formula	symmetry	method	result
HfZr3Si2Ge2	Pm	DFT-r2SCAN	cell volume V 144.2 Å³; number of formula units Z 1
ytterbium(II) telluride (YbTe)	Fm-3m	RPBE	cell volume 261.3 Å³; number of atoms in the cell 8
InGaSe2	R3m	PBEsol+D3(BJ)	volume of the unit cell (hexagonal axes) 306.7 Å³; number of formula units Z 3
C18H28N4O2S2Si	P-1	r2SCAN+rVV10	volume of the unit cell 512.6 Å³; number of formula units Z 1
zinc germanium dinitride (ZnGeN2)	P21/c	PET-MAD-S 1.6 (machine-learned potential)	unit-cell volume (Z = 4) 191.2 Å³
Ag2MgSiSe4	I-42m	DFT-r2SCAN	unit-cell volume (Z = 2) 402.7 Å³; volume per atom 25.17 Å³
AuCu2Zn	Pmm2	MACE-MPA-0 (machine-learned potential)	unit cell volume 56.32 Å³; number of atoms in the cell 4
NaLiSe2	P-6m2	PET-OMAD-S+D3(BJ) (machine-learned potential)	cell volume V 327.8 Å³; number of atoms in the cell 16